r²SCAN gives CaCuAs in P6$_3$/mmc a calculated lowest direct bandgap of 0.91 eV. r²SCAN predicts that dolomite-type MgCd(CO$_3$)$_2$ has a calculated lowest direct bandgap of 5.29 eV.